DFT results

At the r2SCAN+rVV10 level, Ba4HfAs4 (barium hafnium arsenide) (space group #137) shows a √⟨u_c²⟩ of Ba at 298 K of 0.130 Å, a square root of the mean-square displacement (MSD) of Ba along an axis normal to c at 298 K of 0.120 Å, a √⟨u_c²⟩ of Hf at 298 K of 0.093 Å, a square root of the mean-square displacement (MSD) of Hf along an axis normal to c at 298 K of 0.097 Å, a √⟨u_c²⟩ of As at 298 K of 0.130 Å and a square root of the mean-square displacement (MSD) of As along an axis normal to c at 298 K of 0.115 Å. According to DFT (r2SCAN), orthorhombic Tb2TiO5 has an rms vibrational amplitude of O in the a direction at 298 K of 0.079 Å, a root-mean-square displacement of oxygen atoms along b at 298 K of 0.073 Å and a √⟨u_c²⟩ of O at 298 K of 0.081 Å. At the DFT (r2SCAN) level, Li3SrMnN3 (lithium strontium manganese nitride) (space group #148) shows a √⟨u_c²⟩ of Li at 298 K of 0.098 Å, a square root of the mean-square displacement (MSD) of Li along an axis normal to c at 298 K of 0.106 Å, a √⟨u_c²⟩ of Sr at 298 K of 0.083 Å, a square root of the mean-square displacement (MSD) of Sr along an axis normal to c at 298 K of 0.080 Å, a √⟨u_c²⟩ of Mn at 298 K of 0.067 Å and a square root of the mean-square displacement (MSD) of Mn along an axis normal to c at 298 K of 0.060 Å. At the r2SCAN+rVV10 level, Ba3CaS4 (barium calcium sulfide) (space group #65) shows an rms vibrational amplitude of Ba in the a direction at 298 K of 0.097 Å, a root-mean-square displacement of barium atoms along b at 298 K of 0.097 Å, a √⟨u_c²⟩ of Ba at 298 K of 0.095 Å, an rms vibrational amplitude of Ca in the a direction at 298 K of 0.108 Å, a root-mean-square displacement of calcium atoms along b at 298 K of 0.106 Å and a √⟨u_c²⟩ of Ca at 298 K of 0.116 Å. At the r2SCAN+rVV10 level, CdMoTeO6 (space group #113) shows a √⟨u_c²⟩ of Cd at 298 K of 0.112 Å, a square root of the mean-square displacement (MSD) of Cd along an axis normal to c at 298 K of 0.088 Å, a √⟨u_c²⟩ of Mo at 298 K of 0.093 Å, a square root of the mean-square displacement (MSD) of Mo along an axis normal to c at 298 K of 0.088 Å, a √⟨u_c²⟩ of Te at 298 K of 0.085 Å and a square root of the mean-square displacement (MSD) of Te along an axis normal to c at 298 K of 0.084 Å. According to DFT (r2SCAN), AgAsS (space group Pnma) has an rms vibrational amplitude of Ag in the a direction at 298 K of 0.167 Å, a root-mean-square displacement of silver atoms along b at 298 K of 0.213 Å, a √⟨u_c²⟩ of Ag at 298 K of 0.167 Å, an rms vibrational amplitude of As in the a direction at 298 K of 0.118 Å, a root-mean-square displacement of arsenic atoms along b at 298 K of 0.124 Å and a √⟨u_c²⟩ of As at 298 K of 0.132 Å. At the r2SCAN+rVV10 level, NdTeCl (space group #129) shows a √⟨u_c²⟩ of Nd at 298 K of 0.086 Å, a square root of the mean-square displacement (MSD) of Nd along an axis normal to c at 298 K of 0.088 Å, a √⟨u_c²⟩ of Te at 298 K of 0.084 Å, a square root of the mean-square displacement (MSD) of Te along an axis normal to c at 298 K of 0.091 Å, a √⟨u_c²⟩ of Cl at 298 K of 0.098 Å and a square root of the mean-square displacement (MSD) of Cl along an axis normal to c at 298 K of 0.094 Å. According to DFT (r2SCAN), KCuPO4 (space group #64) has an rms vibrational amplitude of P in the a direction at 298 K of 0.094 Å, a root-mean-square displacement of phosphorus atoms along b at 298 K of 0.101 Å, a √⟨u_c²⟩ of P at 298 K of 0.086 Å, an rms vibrational amplitude of O in the a direction at 298 K of 0.124 Å, a root-mean-square displacement of oxygen atoms along b at 298 K of 0.132 Å and a √⟨u_c²⟩ of O at 298 K of 0.107 Å. At the r2SCAN+rVV10 level, RbGaSbH (space group #156) shows a √⟨u_c²⟩ of Rb at 298 K of 0.160 Å, a square root of the mean-square displacement (MSD) of Rb along an axis normal to c at 298 K of 0.150 Å, a √⟨u_c²⟩ of Ga at 298 K of 0.132 Å, a square root of the mean-square displacement (MSD) of Ga along an axis normal to c at 298 K of 0.112 Å, a √⟨u_c²⟩ of Sb at 298 K of 0.136 Å and a square root of the mean-square displacement (MSD) of Sb along an axis normal to c at 298 K of 0.105 Å. According to r2SCAN+U, crednerite CuMnO2 has an rms vibrational amplitude of O in the a direction at 298 K of 0.093 Å, a root-mean-square displacement of oxygen atoms along b at 298 K of 0.076 Å and a √⟨u_c²⟩ of O at 298 K of 0.071 Å. At the r2SCAN+U level, Sr6NiRu2O12 (strontium nickel ruthenium oxide) (space group #12) shows an rms vibrational amplitude of Sr in the a direction at 298 K of 0.086 Å, a root-mean-square displacement of strontium atoms along b at 298 K of 0.087 Å, a √⟨u_c²⟩ of Sr at 298 K of 0.071 Å, an rms vibrational amplitude of Ni in the a direction at 298 K of 0.059 Å, a root-mean-square displacement of nickel atoms along b at 298 K of 0.060 Å and a √⟨u_c²⟩ of Ni at 298 K of 0.067 Å. At the DFT (r2SCAN) level, AlCrS3 (aluminum chromium sulfide) (space group #62) shows an rms vibrational amplitude of S in the a direction at 298 K of 0.096 Å, a root-mean-square displacement of sulfur atoms along b at 298 K of 0.086 Å and a √⟨u_c²⟩ of S at 298 K of 0.094 Å. At the DFT (r2SCAN) level, BaSrLaBiO6 (space group #7) shows an rms vibrational amplitude of Ba in the a direction at 298 K of 0.094 Å, a root-mean-square displacement of barium atoms along b at 298 K of 0.092 Å, a √⟨u_c²⟩ of Ba at 298 K of 0.096 Å, an rms vibrational amplitude of Sr in the a direction at 298 K of 0.082 Å, a root-mean-square displacement of strontium atoms along b at 298 K of 0.077 Å and a √⟨u_c²⟩ of Sr at 298 K of 0.086 Å. According to DFT (r2SCAN), Pd2P2O7 (space group C2/c) has an rms vibrational amplitude of Pd in the a direction at 298 K of 0.067 Å, a root-mean-square displacement of palladium atoms along b at 298 K of 0.081 Å, a √⟨u_c²⟩ of Pd at 298 K of 0.077 Å, an rms vibrational amplitude of P in the a direction at 298 K of 0.069 Å, a root-mean-square displacement of phosphorus atoms along b at 298 K of 0.080 Å and a √⟨u_c²⟩ of P at 298 K of 0.074 Å. At the DFT (r2SCAN) level, Ba3Lu4O9 (barium lutetium oxide) (space group #155) shows a √⟨u_c²⟩ of Ba at 298 K of 0.174 Å, a square root of the mean-square displacement (MSD) of Ba along an axis normal to c at 298 K of 0.104 Å, a √⟨u_c²⟩ of Lu at 298 K of 0.065 Å, a square root of the mean-square displacement (MSD) of Lu along an axis normal to c at 298 K of 0.067 Å, a √⟨u_c²⟩ of O at 298 K of 0.099 Å and a square root of the mean-square displacement (MSD) of O along an axis normal to c at 298 K of 0.122 Å. At the r2SCAN+rVV10 level, Ca2PI (space group #166) shows a √⟨u_c²⟩ of Ca at 298 K of 0.105 Å, a square root of the mean-square displacement (MSD) of Ca along an axis normal to c at 298 K of 0.102 Å, a √⟨u_c²⟩ of P at 298 K of 0.110 Å, a square root of the mean-square displacement (MSD) of P along an axis normal to c at 298 K of 0.090 Å, a √⟨u_c²⟩ of I at 298 K of 0.112 Å and a square root of the mean-square displacement (MSD) of I along an axis normal to c at 298 K of 0.122 Å. At the DFT (r2SCAN) level, Y2HfO5 (yttrium hafnium oxide) (space group #62) shows an rms vibrational amplitude of Y in the a direction at 298 K of 0.091 Å, a root-mean-square displacement of yttrium atoms along b at 298 K of 0.070 Å, a √⟨u_c²⟩ of Y at 298 K of 0.080 Å, an rms vibrational amplitude of Hf in the a direction at 298 K of 0.063 Å, a root-mean-square displacement of hafnium atoms along b at 298 K of 0.053 Å and a √⟨u_c²⟩ of Hf at 298 K of 0.062 Å. According to r2SCAN+rVV10, AcHICl (space group #160) has a √⟨u_c²⟩ of Ac at 298 K of 0.148 Å, a square root of the mean-square displacement (MSD) of Ac along an axis normal to c at 298 K of 0.085 Å, a √⟨u_c²⟩ of H at 298 K of 0.206 Å, a square root of the mean-square displacement (MSD) of H along an axis normal to c at 298 K of 0.148 Å, a √⟨u_c²⟩ of I at 298 K of 0.133 Å and a square root of the mean-square displacement (MSD) of I along an axis normal to c at 298 K of 0.128 Å. At the DFT (r2SCAN) level, SrScIrO6 (space group P312) shows a √⟨u_c²⟩ of O at 298 K of 0.112 Å and a square root of the mean-square displacement (MSD) of O along an axis normal to c at 298 K of 0.101 Å. At the DFT (r2SCAN) level, Sr2O(CN2) (space group #166) shows a √⟨u_c²⟩ of Sr at 298 K of 0.094 Å, a square root of the mean-square displacement (MSD) of Sr along an axis normal to c at 298 K of 0.095 Å, a √⟨u_c²⟩ of C at 298 K of 0.086 Å, a square root of the mean-square displacement (MSD) of C along an axis normal to c at 298 K of 0.098 Å, a √⟨u_c²⟩ of O at 298 K of 0.098 Å and a square root of the mean-square displacement (MSD) of O along an axis normal to c at 298 K of 0.105 Å. According to DFT (r2SCAN), SrGaF5 (strontium gallium fluoride) (space group #15) has an rms vibrational amplitude of F in the a direction at 298 K of 0.165 Å, a root-mean-square displacement of fluorine atoms along b at 298 K of 0.160 Å and a √⟨u_c²⟩ of F at 298 K of 0.150 Å. According to r2SCAN+rVV10, AgCuZnSiTe4 (space group I-4) has a √⟨u_c²⟩ of Si at 298 K of 0.103 Å, a square root of the mean-square displacement (MSD) of Si along an axis normal to c at 298 K of 0.105 Å, a √⟨u_c²⟩ of Te at 298 K of 0.111 Å and a square root of the mean-square displacement (MSD) of Te along an axis normal to c at 298 K of 0.114 Å. According to DFT (r2SCAN), AgSb5O13 (space group Cmcm) has an rms vibrational amplitude of Ag in the a direction at 298 K of 0.229 Å, a root-mean-square displacement of silver atoms along b at 298 K of 0.143 Å, a √⟨u_c²⟩ of Ag at 298 K of 0.109 Å, an rms vibrational amplitude of Sb in the a direction at 298 K of 0.057 Å, a root-mean-square displacement of antimony atoms along b at 298 K of 0.057 Å and a √⟨u_c²⟩ of Sb at 298 K of 0.059 Å. According to DFT (r2SCAN), Ba3ScRhO6 (barium scandium rhodium oxide) (space group #167) has a √⟨u_c²⟩ of O at 298 K of 0.079 Å and a square root of the mean-square displacement (MSD) of O along an axis normal to c at 298 K of 0.085 Å.